Computed values

Q: What does DFT (r2SCAN) give for LiNiAlF6 (space group P321) (remark: another spin order may be lower)?
A: The total magnetic moment is 2.00 μB/formula unit.

Task: estimate the DFT (r2SCAN) result for AlW3V4 (space group Pmmm, no. 47).
Answer: magnetic moment 0.00 μB per formula unit

Task: estimate the DFT (r2SCAN) result for hafnium germanate (HfGeO4) (space group I41/a, no. 88).
Answer: total magnetic moment 0.00 μB/formula unit

Q: What does DFT (r2SCAN) give for TcPO5 (space group C2/c, no. 15)?
A: The total magnetic moment is 0.00 μB per formula unit.

Task: estimate the BEEF-vdW result for Ga2PdCo2IrMn2 (space group P4mm, no. 99) (remark: another spin order may be lower).
Answer: net moment per formula unit 9.58 μB

Task: estimate the hybrid DFT (HSE06) result for Na2CaO4 (space group P21/c, no. 14).
Answer: total magnetization per formula unit 0.00 Bohr magnetons

Q: What does DFT (PBE) give for CsBiF6 (space group Fm-3m)?
A: The total magnetic moment is 0.00 μB/formula unit.

Q: What does r2SCAN+rVV10 give for MoNb5Te4 (space group Cmmm, no. 65)?
A: The net moment per formula unit is 0.00 μB.

Q: What does r2SCAN+rVV10 give for fergusonite lutetium niobate (space group C2/c, no. 15)?
A: The net magnetic moment is 0.00 μB per formula unit.

Task: estimate the DFT (r2SCAN) result for Pd6NiSb (space group P4/nmm, no. 129) (remark: the magnetic order is undecided).
Answer: total spin moment 0.00 μB per formula unit

Task: estimate the hybrid DFT (HSE06) result for Ti3Al3La5O18 (space group P-1, no. 2).
Answer: net moment 0.00 μB/formula unit

Q: What does DFT (r2SCAN) give for HfFe4Al8 (space group I4/mmm)?
A: The magnetic moment is 6.21 μB per formula unit.

Task: estimate the optB88-vdW result for Co3Fe2Ge (space group P-3m1, no. 164).
Answer: net magnetic moment 9.82 μB/formula unit

Q: What does r2SCAN+rVV10 give for Rb4Pd (space group P-3m1)?
A: The total magnetic moment is 0.00 μB/formula unit.

Q: What does hybrid DFT (HSE06) give for Cu2MgS2 (space group I-42d)?
A: The total magnetic moment per formula unit is 0.00 μB.

Q: What does HSEsol give for Pt3Fe8Co (space group P2/m, no. 10) (remark: another spin order may be lower)?
A: The total spin moment per formula unit is 28.44 μB.

Task: estimate the hybrid DFT (HSE06) result for PtNiS2 (space group Pmna, no. 53).
Answer: total magnetic moment 0.00 μB/formula unit

Q: What does DFT (LDA) give for CsRbMgCrH6 (space group P3m1) (remark: another spin order may be lower)?
A: The total magnetic moment per formula unit is 2.0 μB.

Q: What does DFT (r2SCAN) give for Th3La2P5 (space group I4/mmm, no. 139)?
A: The total spin moment is 0.00 μB per formula unit.

Task: estimate the DFT (r2SCAN) result for Ag2Sr3 (space group R-3, no. 148).
Answer: magnetic moment per formula unit 0.00 μB

Q: What does r2SCAN+rVV10 give for Hg3MoO6 (space group P-1)?
A: The total magnetic moment per formula unit is 0.00 μB.

Task: estimate the DFT (r2SCAN) result for TiReCo2 (space group Fm-3m).
Answer: total magnetic moment 4.4 μB per formula unit

Task: estimate the r2SCAN+U+rVV10 result for Co2CuCsCl6 (space group C2/c, no. 15).
Answer: total spin moment per formula unit 0.00 μB

Task: estimate the hybrid DFT (HSE06) result for calcium hydride (CaH2) (space group P42/mnm, no. 136).
Answer: total spin moment 0.00 μB per formula unit